HSE06 + spin-orbit coupling gives In0.4375Al0.5625P/AlAs0.625P0.375 on GaAs(001) a valence band offset ΔE_v (positive if lower in AlAs₀.₆₂₅P₀.₃₇₅) of -0.129 eV, a calculated E_g(In₀.₄₃₇₅Al₀.₅₆₂₅P) of 2.177 eV and a calculated E_g(AlAs₀.₆₂₅P₀.₃₇₅) of 1.935 eV.
a dielectric-dependent hybrid + spin-orbit coupling gives the β-Ga₂O₃–β-In₀.₂₅Al₀.₇₅GaO₃ heterointerface, strained to β-Al₁.₂₅Ga₀.₇₅O₃ (010) (remark: this method failed a lab check: barrier for holes) a valence band offset ΔE_v (positive if lower in β-In0.25Al0.75GaO3) of -0.0916 eV.